First-principles data

rhombohedral PbMg3S4 in #160 | PBEsol | unit cell volume (hexagonal axes): 600.2 Å³ | number of formula units Z: 3
orthorhombic SnSi5C2 in #25 | GFN1-xTB (tight binding) (remark: doubtful: it relaxed to a cell whose proportions differ from the given one's by over 8%) | unit cell volume (8 atoms): 117.9 Å³
orthorhombic Sr2PbO3 in #44 | r²SCAN+rVV10 | unit cell volume (12 atoms): 206.5 Å³
tetragonal KCuH2 in #140 | r²SCAN | unit cell volume: 250.2 Å³ | number of atoms in the cell: 16
TiSi in P4/mmm | rev-vdW-DF2 | conventional cell volume (Z = 1): 28.80 Å³
ε-TiO | HSE06 | conventional cell volume: 60.57 Å³ | number of formula units Z: 3
orthorhombic Tl4SF2 in #63 | r²SCAN+rVV10 | unit cell volume (Z = 4): 678.4 Å³
Cd2Zn4S3Se3 in Cm | PBE | conventional cell volume (24 atoms): 568.8 Å³ | volume per atom: 23.70 Å³